First-principles data

Compound; Symmetry; Method; Result
rhombohedral K3SbSe4; R3c; r²SCAN; "unit cell volume (hexagonal axes, Z = 6) 1571 Å³; volume per atom 32.73 Å³"
orthorhombic Ag2Ca2Zn; Immm; r²SCAN; "conventional cell volume 236.3 Å³; number of formula units Z 2; volume per atom 23.63 Å³"
orthorhombic AgMo; Pmma; EAM (force field); "unit cell volume 69.61 Å³; number of formula units Z 2; volume per atom 17.40 Å³"
orthorhombic Nb3P4Ta; Pmmm; GGA-PBE; "unit cell volume 130.4 Å³; number of formula units Z 1"
orthorhombic Al2Cl8KRb; Cmmm; GGA-PBEsol; "unit cell volume 620.9 Å³; number of formula units Z 2; volume per atom 25.87 Å³"
CaC2-type C2Y; -; CHGNet 0.3.0 (machine-learned potential); "volume of the unit cell 84.73 Å³; number of atoms in the cell 6"
rhombohedral Al3O6Sc; R3; MACE-MPA-0+D3(BJ) (machine-learned potential); unit cell volume (hexagonal axes, Z = 3) 277.7 Å³
Sr4PbTe5; I4/m; DFT-LDA; "cell volume 688.5 Å³; number of atoms in the cell 20"
cubic Mo2Ti; Fd-3m; GGA-PBEsol; "conventional cell volume 394.6 Å³; number of formula units Z 8"
monoclinic Cd4MgSe5TeZn; Cm; BLYP+D3(BJ); "unit cell volume 678.4 Å³; number of atoms in the cell 24"
monoclinic NbO8ScTaY; P2; MACE-MPA-0 (machine-learned potential); "volume of the conventional unit cell 151.6 Å³; number of atoms in the cell 12"
orthorhombic FeO2; Pbca; r²SCAN; "unit cell volume 107.8 Å³; number of atoms in the cell 12; volume per atom 8.980 Å³"
tetragonal CGa2Lu4; I4/mmm; GGA-PBEsol; "volume of the conventional unit cell (14 atoms) 298.2 Å³; volume per atom 21.30 Å³"
AgAuY2O4; P-6m2; MACE-MPA-0 (machine-learned potential); "unit cell volume 137.4 Å³; number of atoms in the cell 8"
PdIn; Pm-3m; GGA-PBEsol; "volume of the conventional unit cell 34.22 Å³; number of atoms in the cell 2; volume per atom 17.11 Å³"
cubic B6Ca; Pm-3m; GGA-PBEsol; "volume of the unit cell 70.43 Å³; number of formula units Z 1"